YZn₂Al [Cmcm, orthorhombic] by r²SCAN → width of the photon-energy range with hyperbolic dispersion 0.00 eV, average interband contribution to Im(ε) in the 800–2500 nm range 37
Ca3Ag9Al2 [Immm] by r²SCAN → width of the photon-energy range with hyperbolic dispersion 0.00 eV, average interband contribution to Im(ε) in the 800–2500 nm range 52
CaMgPt₂P₂ [Pmc2₁, orthorhombic] by r²SCAN → width of the photon-energy range with hyperbolic dispersion 0.28 eV, average interband contribution to Im(ε) in the 800–2500 nm range 5.5
Y₂Ni₄Ga₃ [Cmce, orthorhombic] by r²SCAN → width of the photon-energy range with hyperbolic dispersion 0.00 eV, average interband contribution to Im(ε) in the 800–2500 nm range 41
ScCuGe₂ [Cmcm, orthorhombic] by r²SCAN → width of the photon-energy range with hyperbolic dispersion 0.00 eV, average interband contribution to Im(ε) in the 800–2500 nm range 47
RhCuZn4 [Cmcm] by r²SCAN → width of the photon-energy range with hyperbolic dispersion 0.00 eV, average interband contribution to Im(ε) in the 800–2500 nm range 40
low-temperature phase manganese bismuth by r²SCAN → width of the photon-energy range with hyperbolic dispersion 0.00 eV, average interband contribution to Im(ε) in the 800–2500 nm range 24
Ag₃Ga [P6̄m2, hexagonal] by r²SCAN → width of the photon-energy range with hyperbolic dispersion 0.00 eV, average interband contribution to Im(ε) in the 800–2500 nm range 49
ZrNi₅P₂ [Immm, orthorhombic] by r²SCAN → width of the photon-energy range with hyperbolic dispersion 0.00 eV, average interband contribution to Im(ε) in the 800–2500 nm range 35
Zr₂BBi [P6₃/mmc, hexagonal] by r²SCAN → width of the photon-energy range with hyperbolic dispersion 0.00 eV, average interband contribution to Im(ε) in the 800–2500 nm range 27
LaY₆In [P4/mmm, tetragonal] by r²SCAN → width of the photon-energy range with hyperbolic dispersion 0.00 eV, average interband contribution to Im(ε) in the 800–2500 nm range 42
YCuAu₄Zn₂ [R3̄m, rhombohedral] by r²SCAN → width of the photon-energy range with hyperbolic dispersion 0.00 eV, average interband contribution to Im(ε) in the 800–2500 nm range 41